First-principles data

* BaHgKSb (F-43m): r2SCAN+rVV10 conventional cell volume 559.7 Å³, number of atoms in the cell 16
* InAl4P4Sb (Imm2): SOGGA11 conventional cell volume (20 atoms) 459.2 Å³
* cubic CaTiO3 (Pm-3m): r2SCANh cell volume 56.70 Å³, number of atoms in the cell 5
* B3FeV (Cmcm): r2SCAN meta-GGA cell volume (Z = 4) 156.8 Å³, volume per atom 7.840 Å³